Calculated properties

Q: What does DFT-r2SCAN give for the calcium selenide CaSe2 [C2/c, #15]?
A: The mean distance from the Se site to its first shell of neighbours is 2.445 Å.